Simulation summary

Nb2WMoSe8 in P3m1, No. 156 was studied in rVV10, where its density of states within about 0.4 eV of the Fermi level equals 0.422 states/eV per atom.

Within r2SCAN+rVV10 shifted to the HSE06 gap, TbDyCl3 in C2/m, No. 12 (remark: 4f levels left out) is found to have a calculated onset above band gap of 0.13 eV, an onset of direct absorption at 10 per μm of 1.54 eV and an efficiency of an ideal solar cell 0.5 μm thick by direct absorption of 29.4 %.

Zr3S3Se2Te in P3m1, No. 156 ((0001) biaxial strain, ε = -0.8%) was studied in rev-vdW-DF2, where its volume equals 24.1 Å³ per atom.

Within GGA-PBEsol, AlInO2 in I4mm, No. 107 (uniaxial [110] strain of +2%) is found to have a static dielectric constant of 10.3.